molybdenum pentafluoride [No. 57]; r2SCAN+U+rVV10; C44 12.6 GPa; C55 12.4 GPa; C66 10.7 GPa
AgC4NH3I [P-1]; r2SCAN+rVV10; C45 -1.4 GPa; C46 1.0 GPa; C56 1.7 GPa
GaNiY [No. 62]; r²SCAN; C11 143 GPa; C12 48.9 GPa; C13 72.0 GPa; C22 176 GPa; C23 98.1 GPa; C33 138 GPa
SnZr4Sb7 [No. 6]; r²SCAN; C44 50.7 GPa; C55 58.4 GPa; C66 79.3 GPa; C15 -0.6 GPa; C25 -0.6 GPa; C35 1.4 GPa
CoYLa [No. 8]; r²SCAN; C44 18.4 GPa; C55 20.5 GPa; C66 18.2 GPa; C15 -1.4 GPa; C25 0.3 GPa; C35 10.8 GPa
Y(HSO4)3·H2O [P-1]; r²SCAN; C44 18.4 GPa; C55 26.6 GPa; C66 21.7 GPa; C14 -0.2 GPa; C15 11.7 GPa; C16 -5.5 GPa
Y3Se2S2 [No. 12]; r2SCAN+rVV10; C46 -6.2 GPa
PtFeV2 [No. 123]; r²SCAN; C11 403 GPa; C12 84.5 GPa; C13 157 GPa; C33 346 GPa; C44 120 GPa; C66 38.1 GPa